Computed values

Q: What does DFT-r2SCAN give for TaV2C2 (R-3m)?
A: The cell volume V (hexagonal axes) is 166.1 Å³ and the number of formula units Z is 3.

Task: estimate the r2SCAN+rVV10 result for rhombohedral Mg2Hg2S3Se (R3m).
Answer: unit cell volume (hexagonal axes) 595.4 Å³ and number of formula units Z 3

Task: estimate the DFT-r2SCAN result for Na2Li2Sr2CaSi2N6 (P1).
Answer: conventional cell volume 202.8 Å³ and number of atoms in the cell 15

Q: What does DFT (LDA) give for cubic BaInO3 (Pm-3m)?
A: The volume of the conventional unit cell (5 atoms) is 71.54 Å³.

Task: estimate the PET-OMAD-S+D3(BJ) (machine-learned potential) result for monoclinic ordered Mg0.375Zn0.625S (Pm).
Answer: volume of the conventional unit cell 317.5 Å³, number of atoms in the cell 16 and volume per atom 19.85 Å³

Q: What does optB86b-vdW give for VTa2Si6 (Fmmm)?
A: The unit cell volume is 509.0 Å³, the number of formula units Z is 4 and the volume per atom is 14.14 Å³.

Q: What does rev-vdW-DF2 give for monoclinic NbW2TaSi5 (Cm)?
A: The unit cell volume is 270.9 Å³ and the number of atoms in the cell is 18.

Q: What does DFT-r2SCAN give for Li3Fe3Ga2Se8 (P-4)?
A: The unit cell volume (Z = 1) is 368.8 Å³.

Q: What does DFT-r2SCAN give for cubic TaFeAs (F-43m)?
A: The volume of the conventional unit cell is 181.2 Å³, the number of atoms in the cell is 12 and the volume per atom is 15.10 Å³.

Task: estimate the DFT-r2SCAN result for Ti2CoZn (P4/mmm).
Answer: unit-cell volume 56.08 Å³, number of formula units Z 1 and volume per atom 14.02 Å³

Task: estimate the DFT-HSE06 result for orthorhombic KRb3Pd2H4 (Amm2).
Answer: volume of the unit cell 471.9 Å³, number of formula units Z 2 and volume per atom 23.60 Å³

Task: estimate the r2SCAN+D3(BJ)-ATM+SOC result for tetragonal PdAg3Zn4 (P4/mmm).
Answer: cell volume 119.5 Å³ and number of atoms in the cell 8

Task: estimate the DFT-PBE result for trigonal La2Au2GeIn (P3m1).
Answer: volume of the conventional unit cell 153.1 Å³ and number of atoms in the cell 6

Task: estimate the DFT (LDA) result for hcp cadmium.
Answer: unit cell volume (2 atoms) 40.05 Å³

Task: estimate the DFT-r2SCAN result for HfTi2ZrO8 (Imm2).
Answer: volume of the unit cell 277.0 Å³ and number of formula units Z 2

Task: estimate the PET-OMAD-S+D3(BJ) (machine-learned potential) result for trigonal Hf3S5Se (P3m1).
Answer: volume of the unit cell (9 atoms) 185.5 Å³ and volume per atom 20.62 Å³

Task: estimate the DFT-r2SCAN result for tetragonal Y2HfIn3 (P4/mmm).
Answer: unit-cell volume 146.1 Å³ and number of atoms in the cell 6

Task: estimate the DFT-r2SCAN result for tetragonal K3Pd4F12 (P4/mmm).
Answer: unit cell volume (Z = 1) 296.6 Å³

Q: What does WC give for tetragonal HfRu2P2 (I4/mmm)?
A: The cell volume V (10 atoms) is 145.0 Å³.

Q: What does GFN1-xTB (tight binding) give for W2MoReS8 (P3m1) (remark: doubtful: it relaxed to a cell whose proportions differ from the given one's by over 8%)?
A: The cell volume V is 207.2 Å³ and the number of formula units Z is 1.

Task: estimate the DFT (LDA) result for tetragonal Cd2HgZnTe4 (P-4m2).
Answer: unit-cell volume 253.2 Å³, number of formula units Z 1 and volume per atom 31.64 Å³

Task: estimate the DFT-PBEsol result for orthorhombic Mg2LaPd2 (Fmmm).
Answer: cell volume (Z = 4) 419.2 Å³

Task: estimate the DFT-r2SCAN result for tetragonal BaPbUO6 (P4/nmm).
Answer: volume of the unit cell 305.8 Å³ and number of atoms in the cell 18

Q: What does DFT-PBEsol give for rhombohedral BaMgPd2 (R-3m)?
A: The conventional cell volume (hexagonal axes) is 290.9 Å³ and the number of formula units Z is 3.

Task: estimate the mBEEF result for monoclinic Cs2BaCaZnSe4 (Cm).
Answer: volume of the unit cell 683.6 Å³ and number of formula units Z 2

Task: estimate the r2SCAN+rVV10 result for monoclinic C10H8Dy2N4O14S (C2/c).
Answer: unit cell volume (156 atoms) 1679 Å³ and volume per atom 10.76 Å³

Task: estimate the r2SCAN+rVV10 result for T′-La2PdO4 (I4/mmm).
Answer: volume of the unit cell (14 atoms) 205.5 Å³ and volume per atom 14.68 Å³

Q: What does r2SCAN+D3(BJ) give for tetragonal AgCu2SiS4 (I-42m)?
A: The unit cell volume (Z = 2) is 293.6 Å³.

Q: What does DFT-r2SCAN give for orthorhombic Hf2AlSi2 (Immm)?
A: The unit-cell volume (10 atoms) is 165.9 Å³.

Task: estimate the DFT-r2SCAN result for tetragonal ScFe2Al4 (I4/mmm).
Answer: cell volume (Z = 2) 208.2 Å³

Task: estimate the rVV10 result for orthorhombic SbAsS3 (Pmn21).
Answer: cell volume (20 atoms) 484.8 Å³ and volume per atom 24.24 Å³

Q: What does DFT-PBEsol give for rhombohedral Hf2TlN (R3m)?
A: The unit cell volume (hexagonal axes, 12 atoms) is 198.9 Å³.